First-principles data

When bismuth antimonide (space group P2/m) is calculated with r2SCAN+rVV10, the color coordinate L* is 88, the CIELAB red-green coordinate a* is -2, the colour coordinate b* is -3 and the C*<sub>ab</sub> is 4. When non-crystalline Sn–Ga–Zn–In–O (17.9 at.% Sn, 9.5 at.% Ga, 8.8 at.% Zn, 1.9 at.% In and 61.8 at.% O) is calculated with r2SCAN+rVV10 (remark: a learned potential made the glass; this method failed its lab check; its conductivities tend to be low), the harmonic (Allen-Feldman) thermal conductivity at 600 K is 0.943 W m⁻¹ K⁻¹. We ran hybrid DFT (HSE06) on the ZrMgN<sub>2</sub> (001) surface (space group I4<sub>1</sub>/amd) (outermost layer N, subsurface MgZr, from the bulk band edges) and found that its surface ionisation energy is 4.77 eV. We ran DFT (r2SCAN) on Ga<sub>3</sub>Au<sub>4</sub>La<sub>2</sub>Si (space group P-4m2) and found that its nearest-neighbour bond length d(Au–Ga) is 2.54 Å, its nearest-neighbour bond length d(Au–Si) is 2.56 Å and its nearest-neighbour bond length d(La–Ga) is 3.38 Å. When Os<sub>4</sub>O<sub>5</sub> (space group Cmcm) is calculated with DFT-PBEsol, the mean atomic volume is 12.0 A^3/atom. When C<sub>8</sub>H<sub>13</sub>Br<sub>2</sub>NO<sub>4</sub> (space group P2<sub>1</sub>) is calculated with r2SCAN+rVV10, the K<sub>0</sub> is 12 GPa. We ran r2SCAN+rVV10 on amorphous Si50B22Mg18Al10 oxynitride with 20% N (remark: a learned potential made the glass) and found that its electronic dielectric constant is 2.63 and its ε<sub>static</sub> is 6.09. When PbCdSb<sub>2</sub> (space group I-42d) is calculated with PET-OMAD-S (machine-learned potential), the elastic modulus C<sub>44</sub> is 18.08 GPa, the Hill-averaged Poisson ratio is 0.358, the longitudinal wave speed c<sub>L</sub> in a polycrystal is 2.901 km/s, the transverse sound velocity v<sub>t</sub> of the polycrystalline aggregate is 1.363 km/s and the θ<sub>D</sub>^el is 138.7 K.